Computed values

formula & space group & method & result \\
\hline
monoclinic chromic chloride & - & r2SCAN & volume of the unit cell 377.0 Å³; number of atoms in the cell 16 \\
LiBa2AgSb2 & P-6m2 & PBE0-1/3 & cell volume V 189.7 Å³; number of atoms in the cell 6 \\
ferroelectric orthorhombic hafnium(IV) oxide & - & HSE06 & unit-cell volume (Z = 4) 133.7 Å³; volume per atom 11.14 Å³ \\
InGaTe₂ & I4/mcm & PBE & cell volume V 494.8 Å³; number of formula units Z 4 \\
Sc₄Sb₃Te & Cmmm & r2SCAN & cell volume V (16 atoms) 408.6 Å³; volume per atom 25.54 Å³ \\
Ni₂Se₃ & R3̄m & r2SCAN+rVV10 & volume of the unit cell (hexagonal axes, 30 atoms) 522.5 Å³ \\
Sn₂Si & C2/m & GFN1-xTB (tight binding) & unit cell volume (12 atoms) 347.3 Å³ \\
Cu₆Al & R3̄m & EAM (force field) & unit-cell volume (hexagonal axes) 262.4 Å³; number of atoms in the cell 21; volume per atom 12.50 Å³ \\
Ba₅Re₃O₁₅Cl & P6₃cm & HSE06 & unit cell volume 822.2 Å³; number of atoms in the cell 48 \\
Al4AsSb3 & P-43m & r2SCAN & cell volume V 221.7 Å³; number of formula units Z 1; volume per atom 27.72 Å³ \\
W₂Mo₂Si₅Ge₃ & I4mm & rMS-RPBEl & unit cell volume 336.7 Å³; number of formula units Z 2; volume per atom 14.03 Å³ \\
YScInN₃ & I4mm & LDA & unit cell volume (12 atoms) 150.7 Å³; volume per atom 12.56 Å³ \\
Ca8Zn6AlCd & Cmmm & r2SCAN & volume of the conventional unit cell (32 atoms) 803.9 Å³ \\
CaBe₃O₄ & P6̄2c & r2SCAN & unit cell volume 156.0 Å³; number of atoms in the cell 16 \\
Ru₂VO₆ & P4₂/mnm & HISS & volume of the unit cell 178.1 Å³; number of formula units Z 2; volume per atom 9.892 Å³ \\
CrTiBr₅ & Immm & PBEsol & unit-cell volume (Z = 2) 402.9 Å³ \\